monoclinic C10H8Br2CuN2 [C2/c]; r2SCAN+rVV10; mean electron mass: 12.00 m_e
CuAgAl2O4 [R-3m], 1 + 1 superlattice; DFT-r2SCAN; mean electron mass: 0.78 m_e